Calculated properties

According to DFT (r2SCAN), AgMgLa (P-62m) has a magnetic moment of 0.00 μB per formula unit.
According to r2SCAN+U, Cr2Al4Zn3O12 (C2/m) has a magnetic moment of 0.00 μB per formula unit.